1. Au1 Ga2 In1 (R3m, no. 160): r2SCAN distance to the convex hull 134 meV/atom, cohesion energy 2.94 eV/atom, DOS at the Fermi level 0.32 per eV per atom, band-structure Sommerfeld coefficient γ_band 3.04 mJ/(mol K²), volumetric mass density 8.84 g/cm^3, E_form (SOC) -0.077 eV/atom
2. CsCl-type ThBi: r2SCAN+rVV10 distance to the convex hull 77 meV/atom, cohesion energy 5.13 eV/atom, DOS at the Fermi level 0.55 per eV per atom, band-structure Sommerfeld coefficient γ_band 2.60 mJ/(mol K²), volumetric mass density 12.04 g/cm^3, E_form (SOC) -0.665 eV/atom
3. Ag1 F6 K1 Rh1 (P312, no. 149): r2SCAN distance to the convex hull 30 meV/atom, cohesion energy 3.57 eV/atom, DOS at the Fermi level 0.30 per eV per atom, band-structure Sommerfeld coefficient γ_band 6.30 mJ/(mol K²), volumetric mass density 3.88 g/cm^3
4. SrCa2WN4 (Pbca): r2SCAN constant-volume heat capacity at 50 K 32.0 J/(mol K), constant-volume heat capacity at 100 K 80.0 J/(mol K), constant-volume heat capacity at 200 K 132.8 J/(mol K), constant-volume heat capacity at 298 K 157.6 J/(mol K), constant-volume heat capacity at 600 K 185.6 J/(mol K), constant-volume heat capacity at 1000 K 194.4 J/(mol K)
5. Ga4 La3 O12 Y1 (R3c, no. 161): a learned potential, harmonic, at constant volume, on a structure that the potential relaxed and DFT didn't harmonic heat capacity at 298 K by a learned potential 394 J/(mol K)
6. Ir1 La3 (Pnma, no. 62): r2SCAN constant-volume heat capacity at 50 K 68.0 J/(mol K), constant-volume heat capacity at 100 K 89.6 J/(mol K), constant-volume heat capacity at 200 K 97.2 J/(mol K), constant-volume heat capacity at 298 K 98.4 J/(mol K), constant-volume heat capacity at 600 K 99.6 J/(mol K), constant-volume heat capacity at 1000 K 99.6 J/(mol K)
7. amorphous Zr54Ti24Ni22: r2SCAN (remark: a learned potential made the glass) DOS at the Fermi level 1.1 per eV per atom, unrenormalised electronic heat capacity coefficient 3.1 ×10⁻⁴ k_B/K per atom
8. Co1 Cu1 Ru1 (P-3m1, no. 164): PBEsol+DMFT electronic heat capacity coefficient 14.508 mJ/(mol K²)
9. Ge1 Mn1 Sc2 Si1 (C2/m, no. 12): r2SCAN distance to the convex hull 0.0 meV/atom, cohesion energy 4.74 eV/atom, DOS at the Fermi level 0.35 per eV per atom, band-structure Sommerfeld coefficient γ_band 4.10 mJ/(mol K²), volumetric mass density 4.65 g/cm^3
10. Ga3 O4 (C2/m, no. 12): PET-MAD, harmonic, on a structure that the potential relaxed and DFT didn't MLIP ratio of the top to the bottom of the first phonon gap (1 if gapless) 1, zero-point energy from a machine-learned potential 69.8 meV/atom, vibrational contribution to the entropy at T = 298 K (ML potential) 127.4 J/(mol K)
11. srebrodolskite (dicalcium ferrite) (Ca2Fe2O5): r2SCAN+U vibrational entropy at 50 K 9.0 J/(mol K), vibrational entropy at 100 K 39.6 J/(mol K), vibrational entropy at 200 K 116.1 J/(mol K), vibrational entropy at 298 K 180.9 J/(mol K), vibrational entropy at 600 K 319.5 J/(mol K), vibrational entropy at 1000 K 429.3 J/(mol K) [measured: standard entropy 45.12 cal/(mol K) (298 K)]
12. Hg3 S4 Tl2 (C2/c, no. 15): r2SCAN+rVV10 constant-volume heat capacity at 50 K 118.8 J/(mol K), constant-volume heat capacity at 100 K 165.6 J/(mol K), constant-volume heat capacity at 200 K 202.5 J/(mol K), constant-volume heat capacity at 298 K 213.3 J/(mol K), constant-volume heat capacity at 600 K 221.4 J/(mol K), constant-volume heat capacity at 1000 K 223.2 J/(mol K)
13. Al1 Ca1 Ir2 Ti1 (I-4m2, no. 119): r2SCAN distance to the convex hull 25 meV/atom, cohesion energy 5.76 eV/atom, DOS at the Fermi level 0.53 per eV per atom, band-structure Sommerfeld coefficient γ_band 6.25 mJ/(mol K²), volumetric mass density 8.91 g/cm^3, E_form (SOC) -0.824 eV/atom
14. Cr3 Na1 O8 (C2/m, no. 12): r2SCAN+U constant-volume heat capacity at 50 K 35 J/(mol K), constant-volume heat capacity at 100 K 94 J/(mol K), constant-volume heat capacity at 200 K 172 J/(mol K), constant-volume heat capacity at 298 K 215 J/(mol K), constant-volume heat capacity at 600 K 269 J/(mol K), constant-volume heat capacity at 1000 K 287 J/(mol K)
15. Sr2MgPt3Sb4 (P-4m2): r2SCAN distance to the convex hull 73 meV/atom, cohesion energy 4.10 eV/atom, DOS at the Fermi level 0.26 per eV per atom, band-structure Sommerfeld coefficient γ_band 6.1 mJ/(mol K²), volumetric mass density 8.77 g/cm^3, E_form (SOC) -0.826 eV/atom
16. CsBa2Cr2F11 (I4/mmm): r2SCAN+U constant-volume heat capacity at 50 K 99 J/(mol K), constant-volume heat capacity at 100 K 192 J/(mol K), constant-volume heat capacity at 200 K 296 J/(mol K), constant-volume heat capacity at 298 K 342 J/(mol K), constant-volume heat capacity at 600 K 382 J/(mol K), constant-volume heat capacity at 1000 K 394 J/(mol K)